DFT results

crystal  symmetry  theory  Cp at 300 K [J/(mol K)]  specific heat capacity at 300 K [J/(g K)]  electronic part of the specific heat [J/(mol K)]  experiment
η-Ti3Cu3O  -  DFT (r2SCAN)  161.7  0.461  3.5  -
rutile RhO2  -  DFT (r2SCAN)  53.7  0.397  1.2  -
rock salt TiN  -  DFT (r2SCAN)  37.8  0.611  0.6  heat capacity 37.22 J/(mol K) (300 K)
Ti7TaN8  Fm-3m, #225  DFT (r2SCAN)  309  0.493  5  -